DFT results

[r²SCAN+rVV10] orthorhombic ScMg3TiSb4 (No. 31): cell volume (Z = 2) = 449.3 Å³
[r2SCAN] tetragonal PtSe (No. 131): unit cell volume (4 atoms) = 86.60 Å³
[LDA] hexagonal AlN (No. 194): volume of the conventional unit cell (Z = 2) = 58.37 Å³, volume per atom = 14.59 Å³
[MACE-MPA-0+D3(BJ) (machine-learned potential)] rhombohedral Cd3Zn2Se2Te3 (No. 160): cell volume (hexagonal axes) = 898.2 Å³, number of formula units Z = 3, volume per atom = 29.94 Å³
[r²SCAN+rVV10] triclinic Bi15SbO8F32 (No. 1): volume of the conventional unit cell (56 atoms) = 763.8 Å³, volume per atom = 13.64 Å³
[PBEsol] tetragonal Nb6CoRh (No. 115): conventional cell volume = 259.4 Å³, number of atoms in the cell = 16, volume per atom = 16.21 Å³
[MACE-MPA-0 (machine-learned potential)] MnPd4Ag (P-1): volume of the conventional unit cell (6 atoms) = 94.64 Å³
[r2SCAN] tetragonal ThOs2Si2 (No. 139): cell volume (Z = 2) = 174.2 Å³
[r2SCAN] monoclinic Ti13S14 (No. 6): unit cell volume (54 atoms) = 834.8 Å³, volume per atom = 15.46 Å³
[r2SCAN] trigonal InAl5N6 (No. 156): unit cell volume (Z = 1) = 134.5 Å³
[PET-MAD-S 1.6 (machine-learned potential)] rhombohedral K4InTaCl12 (No. 166): unit cell volume (hexagonal axes, Z = 3) = 1559 Å³
[MACE-MPA-0 (machine-learned potential)] tetragonal Rh5Co (No. 123): cell volume V (6 atoms) = 82.62 Å³
[PBEsol] tetragonal Cs2NaGaCl6 (No. 123): unit cell volume = 274.5 Å³, number of atoms in the cell = 10, volume per atom = 27.45 Å³
[PBEsol] trigonal SnC2Sb3 (No. 156): unit-cell volume = 431.6 Å³, number of atoms in the cell = 18, volume per atom = 23.98 Å³
[PET-MAD-S 1.6 (machine-learned potential)] Ta3WC2 (P3m1): conventional cell volume = 80.63 Å³, number of formula units Z = 1, volume per atom = 13.44 Å³
[PBEsol] HfTi5C4 (P3m1): cell volume = 124.8 Å³, number of formula units Z = 1
[PET-OMAD-S (machine-learned potential)] InGaPAs (P3m1): conventional cell volume = 288.9 Å³, number of formula units Z = 3
[r²SCAN+U] BaCrO2 (Cmcm): conventional cell volume = 268.3 Å³, number of atoms in the cell = 16
[HSE06+D3] corundum-type Mg4Ta2O9 (No. 165): unit-cell volume (Z = 2) = 314.4 Å³, volume per atom = 10.48 Å³
[r²SCAN+rVV10] trigonal Bi2Hf2S7 (No. 164): unit-cell volume = 265.9 Å³, number of formula units Z = 1
[PBEsol] Sc3RuPt2 (P4/mmm): cell volume = 100.4 Å³, number of atoms in the cell = 6
[r²SCAN+rVV10] CdInSnCl5 (C2/c): unit cell volume = 978.6 Å³, number of formula units Z = 4, volume per atom = 30.58 Å³
[PBE] hexagonal Zr2Mn12As7 (No. 174): unit cell volume (Z = 1) = 297.4 Å³
[r2SCAN] monoclinic NaCuZrSe2S (No. 12): unit-cell volume (Z = 4) = 510.7 Å³
[PBE] Co2B (I4/mcm): conventional cell volume (Z = 4) = 105.0 Å³, volume per atom = 8.748 Å³
[HSE06] tetragonal ZnAl2Te4 (No. 82): unit cell volume = 435.3 Å³, number of formula units Z = 2
[LDA] Zn2Cd3SeS4 (Cm): unit cell volume = 447.2 Å³, number of formula units Z = 2
[PBEsol] α-As: volume of the unit cell (hexagonal axes, 6 atoms) = 125.9 Å³
[PBEsol] tetragonal InGa2AlAs4 (No. 82): unit cell volume = 384.4 Å³, number of atoms in the cell = 16
[PET-OMat-S (machine-learned potential)] SnMgTe2 (R-3m): unit cell volume (hexagonal axes) = 359.0 Å³, number of atoms in the cell = 12, volume per atom = 29.92 Å³
[PBEsol] TiHf3C3N (R3m): conventional cell volume (hexagonal axes, Z = 3) = 275.8 Å³
[vdW-DF-cx] La2IrIn8 (P4/mmm): cell volume = 270.2 Å³, number of formula units Z = 1, volume per atom = 24.56 Å³